DFT results

Within r²SCAN, with a core hole, intermetallic YNi2Bi2 (P-3m1) (element: Ni) is found to have a mean Ni 2p3/2 BE (with core hole) of 851.98 eV and a range of Ni 2p3/2 core-level binding energies across sites of 0.00 eV.

Fe2O3 (ferric oxide) (C2/m) (double counting: following, kelvin: 600) was studied in PBEsol+DMFT at 600 K, where its proportion of states on the magnetic ions at the poorer edge of the DMFT band gap, defined as 0 if the gap is absent or set by a broad band equals 45 %.

GaBAs2 (R3m) was studied in GGA-PBEsol, where its V/N equals 18 Å^3/atom.

Within r²SCAN, Sc4NiPt3 (Im-3m) is found to have a density of 9.90 g cm⁻³, a decomposition energy (negative if stable) of 11 meV per atom, a cohesive energy per atom of 5.83 eV atom⁻¹ and a N(EF) of 0.57 per eV per atom.

Within PBE0@PBE, CdCN2 (cadmium cyanamide) (R-3m) is found to have a calculated band gap of 4.3 eV.

Within r²SCAN, LiMnO4 (lithium permanganate) (Cmcm) is found to have a density of 2.93 g cm⁻³ and a cohesive energy per atom of 4.20 eV atom⁻¹.

Sc3Ir3SiP2 (P-62m) was studied in r²SCAN, where its net magnetic moment μ equals 0.0 μ_B/atom.

Within r²SCAN+U+rVV10, lithium manganese iodide (LiMnI3) (P6322) is found to have a V/N of 30 Å^3/atom.

Within r²SCAN, Cr4ZnSiB4 (Cmmm) is found to have a density of 6.31 g cm⁻³, a decomposition energy (negative if stable) of 92 meV per atom, a cohesive energy per atom of 4.74 eV atom⁻¹ and a N(EF) of 0.38 per eV per atom.

Within r²SCAN, intermetallic Y2PtZn (Fm-3m) is found to have a heat of formation of -0.8 eV atom⁻¹.

antifluorite sodium sulfide ((001) in-plane biaxial strain of -1%) was studied in GW (G0W0 from PBEsol), where its calculated band gap equals 4.3 eV.

Within r²SCAN, titanium niobium carbide (TiNbC2) (R-3m) is found to have a density of 6.39 g cm⁻³, a cohesive energy per atom of 7.43 eV atom⁻¹ and a N(EF) of 0.30 per eV per atom.

GdZnBr4Cl (P4/n) was studied in r²SCAN, where its maximum on-site magnetic moment equals 6.95 μ_B, its spontaneous magnetization equals 0.00 T and its FM stabilisation energy against the most favourable competing order equals -1 meV per magnetic atom.

CsCl-type YRh was studied in TPSS, where its density of electronic states g(E) within roughly 0.2 eV on either side of the Fermi level equals 0.528 states/eV per atom and its mean Fermi speed equals 4.929 10⁵ m/s.

The (1 0 0) surface plane of AlNbO4 (aluminum niobate) (Cmmm) (film thickness 9.5 Å) was studied in GGA-PBEsol (remark: doubtful: it includes the strain energy of another functional's geometry), where its surface energy equals 2.4 J m⁻².

Within Boltzmann equation in PBEsol, La2CeO5 (R-3m) (temperature: 300) is found to have an average κL (PBEsol, 300 K) of 4.37 W/m·K.